Computed values

We ran PET-OMat-S (machine-learned potential) on Al3Au5CuZr3 (space group Imm2, no. 44) and found that its unit cell volume is 429.4 Å³ and its number of atoms in the cell is 24.

When Hf2CN (space group R-3m, no. 166) is calculated with GGA-PBEsol, the unit cell volume (hexagonal axes) is 142.1 Å³ and the number of formula units Z is 3.

When Al2CuNi (space group P4/mmm, no. 123) is calculated with GGA-PBEsol, the unit cell volume is 48.99 Å³, the number of atoms in the cell is 4 and the volume per atom is 12.25 Å³.

When Li12TeMoN8 (space group P-4m2, no. 115) is calculated with PET-OMat-S (machine-learned potential), the volume of the conventional unit cell (22 atoms) is 223.2 Å³.

When Nb2SeS (space group Fmm2, no. 42) is calculated with r²SCAN, the unit-cell volume is 1070 Å³ and the number of formula units Z is 16.

We ran r²SCAN on Zn2AgNaF6 (space group P4/mmm, no. 123) and found that its unit-cell volume is 126.7 Å³ and its number of atoms in the cell is 10.

We ran r²SCAN on SnIn2Rh2 (space group P3m1, no. 156) and found that its volume of the unit cell is 95.90 Å³ and its number of atoms in the cell is 5.

We ran HSEsol on Hg4STe3 (space group R3m) and found that its unit-cell volume (hexagonal axes) is 759.6 Å³ and its number of atoms in the cell is 24.

We ran GGA-PBE on TaScBa2O6 (space group P4/mmm, no. 123) and found that its cell volume V is 144.3 Å³, its number of formula units Z is 1 and its volume per atom is 14.43 Å³.

When rutile GeO2 (space group P4_2/mnm, no. 136) is calculated with GGA-PBE, the conventional cell volume is 57.82 Å³, the number of formula units Z is 2 and the volume per atom is 9.637 Å³.

We ran GGA-PBEsol on Na2BrCl (space group P4/mmm, no. 123) and found that its unit cell volume is 96.05 Å³, its number of atoms in the cell is 4 and its volume per atom is 24.01 Å³.

We ran GGA-PBEsol on PdAu8Zn6 (space group R-3) and found that its unit-cell volume (hexagonal axes, 45 atoms) is 753.1 Å³.

When SnInNaF6 (space group P312, no. 149) is calculated with PET-OMat-S (machine-learned potential), the cell volume V is 172.0 Å³ and the number of atoms in the cell is 9.

When La2Rh7 (space group R-3m) is calculated with r²SCAN, the conventional cell volume (hexagonal axes, Z = 6) is 961.7 Å³.

We ran PET-OMat-S (machine-learned potential) on Fe3Nb2 (space group I4/mmm, no. 139) and found that its unit cell volume (Z = 2) is 140.3 Å³.

When GaAlTa6 (space group P-4m2, no. 115) is calculated with r²SCAN, the conventional cell volume is 276.9 Å³ and the number of atoms in the cell is 16.